Calculated properties

Within r²SCAN+U, MnMoO₄ (C2/c, No. 15) is found to have a cell volume V of 1371 Å³ and a number of formula units Z of 16.
CsCl-type ScRh was studied in HSEsol, where its volume of the conventional unit cell equals 32.08 Å³, its number of atoms in the cell equals 2 and its volume per atom equals 16.04 Å³.
MnAl₃ (Pm3̄m, No. 221) was studied in DFT (r2SCAN), where its unit cell volume (Z = 1) equals 59.16 Å³.
Within DFT (r2SCAN), Sr₂Pt₂InSi (P4mm, No. 99) is found to have a unit cell volume of 151.2 Å³, a number of formula units Z of 1 and a volume per atom of 25.20 Å³.
rock-salt PbTe (Fm-3m) was studied in GFN1-xTB (tight binding), where its volume of the conventional unit cell equals 240.9 Å³ and its number of atoms in the cell equals 8.
Within DFT (LDA), SnPt₂S₂Se₄ (C2/m, No. 12) (remark: doubtful: it relaxed to a cell whose proportions differ from the given one's by over 8%) is found to have a unit cell volume (18 atoms) of 361.2 Å³.
Within DFT (r2SCAN), Hf₄Bi₃ (I4̄3d, No. 220) is found to have a volume of the unit cell of 669.8 Å³ and a number of formula units Z of 4.
Ta3Sn (Pm-3n) was studied in DFT (PBEsol), where its unit-cell volume (8 atoms) equals 145.7 Å³.
Ga₂Al₂As₃P (Pm, No. 6) was studied in GFN1-xTB (tight binding), where its cell volume equals 179.8 Å³, its number of formula units Z equals 1 and its volume per atom equals 22.48 Å³.
Within hybrid DFT (HSE06), Ti₃SiN₄ (Pm3̄m, No. 221) is found to have a cell volume V (8 atoms) of 74.80 Å³.
Within DFT (LDA), Zn₃CdSe₄ (P4̄3m, No. 215) is found to have a cell volume of 183.0 Å³ and a number of atoms in the cell of 8.
Within TM, V₆PdGa (Pm3̄, No. 200) (remark: doubtful: the cell isn't fully relaxed) is found to have a conventional cell volume (Z = 1) of 108.0 Å³.